Calculated properties

NpSn2F8 (#12) / r2SCAN+rVV10 / magnetisation μ0M 0.22 T
La2TiRh4Sb3 (#115) / DFT-r2SCAN / magnetisation μ0M 0.10 T / spin polarization at the Fermi level 30 %
Sc2Co5ZnB2 (#127) / DFT-r2SCAN / magnetisation μ0M 0.032 T / spin polarization at the Fermi level -10 %
CrMnPd4Ga2 (#123) / DFT-r2SCAN / magnetisation μ0M 0.039 T / spin polarization at the Fermi level 6 %
Ni4Rh5 (#139) / DFT-r2SCAN / magnetisation μ0M 0.78 T / spin polarization at the Fermi level -34 %
KLiIrBr6 (P-31c) / r2SCAN+rVV10 / magnetisation μ0M 0.043 T / spin polarization at the Fermi level -99 %
thiospinel CuNi2S4 / DFT-r2SCAN / magnetisation μ0M 0.11 T / spin polarization at the Fermi level 91 %
Ba4ScNb3O12 (#229) / DFT-r2SCAN / magnetisation μ0M 0.025 T / spin polarization at the Fermi level 13 %
CoPd4Pt5 (P4/mmm) / DFT-r2SCAN / magnetisation μ0M 0.39 T / spin polarization at the Fermi level -33 %
Li2UV2Se6 (C2/m) / DFT-r2SCAN / magnetisation μ0M 0.29 T / spin polarization at the Fermi level 100 %
hausmannite (Mn3O4) / r2SCAN+U / magnetisation μ0M 0.00 T / energy of the lowest non-ferromagnetic order relative to the ferromagnetic state -44 meV per magnetic atom; vs lab value: saturation magnetisation 0.274 T (body-centred tetragonal, 0 K)
Co3Al2B2 (#65) / DFT-r2SCAN / magnetisation μ0M 0.39 T / spin polarization at the Fermi level -5 %